DFT results

Compound & Symmetry & Theory & m*_DOS (electrons) [m₀] & Electron effective density of states (Nc) at 300 K [cm⁻³] & ΔE to next CB [eV] & Valence-band hole effective mass [m₀] & DOS effective mass m*_DOS (holes) [m₀] & Valence band effective density of states Nv at 300 K [cm⁻³] \\
\hline
CuMgScSe3 & P21/m & DFT (r2SCAN) & 0.88 & 2.1e+19 & 0.27 & 0.70 & 2.1 & 7.6e+19 \\